cubic perovskite caesium calcium chloride (#221), on the r2SCAN+rVV10 structure by an optimally tuned hybrid with spin-orbit coupling -> calculated E_g (direct) 9.21 eV